Computed values

| crystal | space group | system | functional | remark | result |
|---|---|---|---|---|---|
| Fe4(PO4)3(OH)3 | C2/c | - | r²SCAN+U | - | n(Fe 3d) per atom summed over filled states 5.6; occupied Fe 3d band centre relative to the VBM -5.72 eV; n(H 1s) per atom summed over filled states 0.3; occupied H 1s band centre relative to the VBM -5.92 eV; n(P 3p) per atom summed over filled states 1.0; occupied P 3p band centre relative to the VBM -5.14 eV |
| Sc<sub>5</sub>CoGa<sub>4</sub> (110) surface | P4/mmm | 9.1 Å film | DFT (r2SCAN) | - | ⟨d<sub>NN</sub>⟩ 2.805 Å; vertical distance between the film's topmost and bottommost nuclei 7.185 Å; minimum distance between any two atoms 2.564 Å |
| Co<sub>21</sub>Zn<sub>2</sub>C<sub>6</sub> | Fm-3m | - | DFT (PBEsol) | the magnetic order is undecided | highest magnetic moment on any atom 1.62 Bohr magnetons; saturation magnetisation μ_0M_s 0.69 T; magnitude of the spin polarization at the Fermi level 2 %; energy of the lowest non-ferromagnetic order relative to the ferromagnetic state 4 meV per magnetic atom |
| CsNaHgF6 | P312 | - | DFT (PBEsol) | without LO-TO splitting | highest optical phonon frequency at Γ 441 cm-1 |
| Zr<sub>2</sub>TiC<sub>2</sub> | P4/mbm | - | PET-OMAD-S (machine-learned potential) | - | wavenumber of the lowest-lying optical phonon at the Brillouin zone centre (negative if imaginary) 134.6 cm-1 |
| Mn<sub>3</sub>CoB<sub>4</sub> | Pm | - | DFT (r2SCAN) | - | rigidity modulus 176 GPa; tensile modulus 430 GPa; Poisson's ratio σ 0.22; calculated density 6.79 g/cm3; bulk modulus of elasticity 257 GPa; universal anisotropy 0.27 |
| HfTiS4 | P2/m | - | r²SCAN+rVV10 | - | calculated E<sub>g</sub> (1L) 0.70 eV; calculated monolayer bandgap with SOC 0.65 eV |
| MgSc2Ni | P4/mmm | - | DFT (PBEsol) | - | density of electronic states g(E) within roughly 0.2 eV on either side of the Fermi level 0.768 states/eV per atom; mean Fermi speed 3.350 10⁵ m/s; Hill shear modulus 30.62 GPa; E<sub>Hill</sub> 79.39 GPa; single-crystal elastic constant C11 135.3 GPa; single-crystal elastic constant C12 40.45 GPa |
| Lu<sub>2</sub>O<sub>3</sub>(100)/La<sub>2</sub>Sn<sub>2</sub>O<sub>7</sub>(100) | - | - | r²SCAN+rVV10 with HSE06 band edges | - | valence band offset of the film with respect to the substrate -0.10 eV; conduction band offset of the film with respect to the substrate 1.18 eV |
| Ba<sub>3</sub>InTe<sub>2</sub>O<sub>9</sub> | P-3m1 | - | DFT (r2SCAN) | - | wavelength of the dip in R(λ) 490 nm; reflectance at the dip 9 % |
| Al4CoCaAs2 | R-3m, rhombohedral | - | DFT (r2SCAN) | - | calculated density 3.94 g/cm3; formation energy ΔE<sub>cp</sub> relative to the most competing phases 27 meV/atom; cohesive energy 4.05 eV atom⁻¹; N(E<sub>F</sub>) 0.13 per eV per atom |
| Zn2GeSe4 | I-42m | - | PBEsol, with HSE06's band energies | - | acoustic-phonon resistivity share ρ<sub>ac</sub>/ρ for electrons (nearest 5%) 0.00 %; electron momentum scattering time 48 fs; mobility of electrons along the most favourable axis, calculated with full matrix elements 410 cm²/Vs; magnitude of the thermoelectric power α for electron doping of 10¹⁸ cm⁻³ within that model 270 μV K⁻¹; HSE06 electron DOS effective mass 0.21 m_e; acoustic-phonon contribution to the hole resistivity, to the nearest 5% 5 % |
| IrPt<sub>4</sub>Ni<sub>3</sub> | I4/mmm | - | hybrid DFT (HSE06) | - | density of electronic states g(E) within roughly 0.2 eV on either side of the Fermi level 0.368 states/eV per atom; spin polarization ratio near the Fermi energy -25.80 %; maximum site-projected spin moment 1.319 Bohr magnetons |
| Pd<sub>7</sub>Se<sub>2</sub>(10-1) grown on ZnAs(100) | - | - | r²SCAN+rVV10 | this method failed a lab check: work of separation | work per unit area to separate the interface into two free surfaces 1.89 J/m2 |
| Y<sub>6</sub>BiSb<sub>2</sub>As<sub>3</sub> | C2/m | - | r²SCAN+rVV10 | - | ε<sub>2</sub>^inter(0.5 eV) 4.8; ε<sub>2</sub>^inter(0.75 eV) 3.4; ε<sub>2</sub>^inter(1 eV) 8.8; ε<sub>2</sub>^inter(1.25 eV) 14; ε<sub>2</sub>^inter(1.5 eV) 13; ε<sub>2</sub>^inter(2 eV) 10 |
| TaRu<sub>5</sub>Ga<sub>4</sub> | P4/mmm | - | DFT (r2SCAN) | - | shortest Ru–Ga bond length 2.57 Å; shortest Ta–Ru bond length 2.66 Å |
| Ni<sub>3</sub>AuCu<sub>2</sub>In<sub>2</sub> | Amm2 | - | DFT (r2SCAN) | - | formation enthalpy 0.0 eV atom⁻¹ |
| Cs<sub>2</sub>RbCmF<sub>6</sub> | Fm-3m | - | DFT (r2SCAN) | - | Cm magnetic moment 6.34 Bohr magnetons |
| BaPt<sub>2</sub>Ge<sub>2</sub> | Cmcm | - | DFT (r2SCAN) | - | average partial charge on barium by Bader partitioning 1.37 e; average partial charge on platinum by Bader partitioning -0.87 e; average partial charge on germanium by Bader partitioning 0.18 e |
| HfTa<sub>2</sub>Fe<sub>9</sub> | R-3m | - | DFT (r2SCAN) | - | shortest Fe–Fe distance 2.38 Å; shortest Ta–Fe bond length 2.79 Å; shortest Hf–Fe bond length 2.81 Å |
| Bi<sub>2</sub>GeO<sub>5</sub>(100) grown on La<sub>3</sub>TaO<sub>7</sub>(100) | - | - | r²SCAN+rVV10 | - | work per unit area to separate the interface into two free surfaces 1.53 J/m2; shortest interatomic distance across the interface 2.17 Å |
| Tl<sub>2</sub>CaNpS<sub>4</sub> | P2/m | - | r²SCAN+rVV10 | - | largest spin magnetic moment in an atom-centered sphere 2.94 Bohr magnetons |
| TiVF<sub>6</sub> | Fm-3m | - | r²SCAN+U | - | ratio of bulk modulus to shear modulus 2.16; longitudinal speed of sound 7.12 km/s; transverse acoustic velocity 3.81 km/s; v<sub>m</sub> 4.26 km/s; Debye temperature (Θ<sub>D</sub>) 514 K; glass limit of κ<sub>lat</sub> 1.3 W/m-K |
| SrNb<sub>2</sub>O<sub>4</sub> | Pbcm | - | DFT (r2SCAN) | - | pressure coefficient of the band gap dE_g/dP 22.8 meV/GPa; calculated change in band gap per unit volumetric strain -3.62 eV; calculated logarithmic volume derivative of the minimum direct bandgap -3.90 eV; bulk modulus of elasticity 159 GPa |
| Hg<sub>3</sub>O<sub>2</sub>Cl<sub>2</sub> | P2<sub>1</sub>/c | - | r²SCAN with spin–orbit coupling | The undoped crystal's own electrons and holes change the coefficient by 10 μV/K or more up to 10¹⁹ per cm³ at 600 K and up to 10²⁰ at 900 K, and the second set's often at heavier doping and lower temperature too. Those values, of which some even have their sign reversed, hang on the gap, and on giving electrons and holes the same relaxation time. r2SCAN usually makes a gap too narrow. HSE06 gives these bands a gap of 1.29 eV | Seebeck coefficient along the maximum-conductivity direction at zero doping and T = 300 K -772 μV K⁻¹; Seebeck coefficient along the maximum-conductivity direction at zero doping and T = 600 K -405 μV K⁻¹; Seebeck coefficient along the maximum-conductivity direction at zero doping and T = 900 K -283 μV K⁻¹; undoped Seebeck coefficient along the second-best conducting direction at 300 K -635 μV K⁻¹; undoped Seebeck coefficient along the second-best conducting direction at 600 K -338 μV K⁻¹; undoped Seebeck coefficient along the second-best conducting direction at 900 K -241 μV K⁻¹ |
| CsMnBr<sub>2</sub>Cl | P4/mmm | - | r²SCAN+U+rVV10 | - | E<sub>hull</sub> 23 meV/atom; calculated density 4.31 g/cm3 |
| ordered Hf<sub>0.5</sub>Ti<sub>1.5</sub>Sb | Pmc2<sub>1</sub> | - | DFT (r2SCAN) | - | magnetization M 0.0 μB/atom |
| potassium hexahydro-closo-hexaborate (K<sub>2</sub>B<sub>6</sub>H<sub>6</sub>) | Fm-3m | - | DFT (r2SCAN) | - | potassium electric field gradient (V<sub>zz</sub>) 0.00 ×10²¹ V/m²; boron electric field gradient (V<sub>zz</sub>) -0.55 ×10²¹ V/m²; B-site field-gradient asymmetry parameter 0.00; absolute value of the nuclear quadrupole coupling constant of boron 0.542 MHz; highest-frequency B NQR line 0.271 MHz; hydrogen electric field gradient (V<sub>zz</sub>) 1.94 ×10²¹ V/m² |
| Tm<sub>0.7</sub>Sr<sub>0.3</sub>O<sub>1.35</sub>–GaN interface | - | - | dielectric-dependent PBE0 | a learned potential made the glass; 4f levels left out | calculated band-gap energy of the gate insulator 5.290 eV |
| SrY<sub>2</sub>Ag<sub>3</sub> | P4/mmm | - | DFT (r2SCAN) | - | strontium electric field gradient (V<sub>zz</sub>) -4.14 ×10²¹ V/m²; Sr-site field-gradient asymmetry parameter 0.00; absolute value of the nuclear quadrupole coupling constant of strontium 30.6 MHz; highest-frequency Sr NQR line 5.09 MHz; yttrium electric field gradient (V<sub>zz</sub>) 1.48 ×10²¹ V/m²; Y-site field-gradient asymmetry parameter 0.00 |
| CeIn3S6 | P21/m | - | DFT (r2SCAN) | - | magnetization M 0.1 μB/atom |
| DyRhZn | Pnma | - | DFT (r2SCAN) | - | Dy 5d partial density of states at the Fermi level per eV per Dy atom 0.54; Rh 4d partial density of states at the Fermi level per eV per Rh atom 0.29; Zn 3d partial density of states at the Fermi level per eV per Zn atom 0.008 |